* Hg3N4W (I-42m): MACE-MPA-0 (machine-learned potential) C44 22.46 GPa, Poisson's ratio (Hill) 0.406, polycrystalline P-wave velocity 3.547 km/s, polycrystalline transverse sound velocity 1.411 km/s, Debye temperature from elastic wave velocities 186.7 K